formula	space group	theory	unit-cell volume (hexagonal axes) [Å³]	number of atoms in the cell
Sn4STe3	R-3m	r2SCAN meta-GGA	723.6	24